{"compound": "Y3Mg3CuZn2", "space_group": "P-62m", "method": "r2SCAN meta-GGA", "⟨v_F²⟩^(1/2) [×10⁶ m/s]": 0.38, "logarithmic average phonon frequency ω_log [meV]": 13, "α²F(ω)/ω-weighted RMS phonon energy [meV]": 15, "EPC constant λ × second moment of the phonon energy ⟨ω²⟩ [meV²]": 110, "phonon energy at which the cumulative electron-phonon coupling λ(ω) reaches half its total [meV]": 13, "highest phonon energy ħω_max [meV]": 34}
{"compound": "La4CaTe5", "space_group": "I4/mmm", "method": "r2SCAN meta-GGA", "⟨v_F²⟩^(1/2) [×10⁶ m/s]": 0.57, "logarithmic average phonon frequency ω_log [meV]": 9.0, "α²F(ω)/ω-weighted RMS phonon energy [meV]": 10, "EPC constant λ × second moment of the phonon energy ⟨ω²⟩ [meV²]": 48, "phonon energy at which the cumulative electron-phonon coupling λ(ω) reaches half its total [meV]": 8.8, "highest phonon energy ħω_max [meV]": 21}
{"compound": "Ga4Ni4Ca3", "space_group": "I-43m", "method": "r2SCAN meta-GGA", "⟨v_F²⟩^(1/2) [×10⁶ m/s]": 0.38, "electronic density of states N(E_F) for both spin directions [per eV per atom]": 0.40, "electron-phonon coupling strength": 0.26, "λ_tr": 0.27, "phonon energy at 50% of the integrated transport EPC strength λ_tr [meV]": 16, "phonon energy at which the cumulative resistivity at 77 K reaches 50% of its total [meV]": 14}
{"compound": "YPdZn", "space_group": "Pnma", "method": "r2SCAN meta-GGA", "⟨v_F²⟩^(1/2) [×10⁶ m/s]": 0.51, "logarithmic average phonon frequency ω_log [meV]": 12, "α²F(ω)/ω-weighted RMS phonon energy [meV]": 14, "EPC constant λ × second moment of the phonon energy ⟨ω²⟩ [meV²]": 74, "phonon energy at which the cumulative electron-phonon coupling λ(ω) reaches half its total [meV]": 12, "highest phonon energy ħω_max [meV]": 23}